Calculated properties

HSE gives interstitial O in Ca2B6O11 (space group P21/c) (remark: further charges may be stable) a transition level above valence band (0/-1) of 2.67 eV, a transition level below conduction band (0/-1) of 4.85 eV, a transition level above valence band (-1/-2) of 3.58 eV and a transition level below conduction band (-1/-2) of 3.94 eV.
HSE gives Li_Zn in KZn2(BO3)Cl2 (space group #155) (remark: further charges may be stable) a transition level above valence band (0/-1) of 0.97 eV and a transition level below conduction band (0/-1) of 4.62 eV.
DD-RSH-CAM predicts that Mn on Mo's site in scheelite-type CaMoO4 (space group I41/a) (remark: further charges may be stable) has a transition level above valence band (+1/0) of 0.98 eV, a transition level below conduction band (+1/0) of 5.82 eV, a transition level above valence band (0/-1) of 2.04 eV, a transition level below conduction band (0/-1) of 4.77 eV, a transition level above valence band (-1/-2) of 4.31 eV and a transition level below conduction band (-1/-2) of 2.50 eV.
r2SCAN with HSE06 band edges predicts that Tm_i in Tm3B5O12 (space group #53) (remark: 4f levels left out) has a transition level above valence band (0/-1) of 6.50 eV and a transition level below conduction band (0/-1) of 0.67 eV.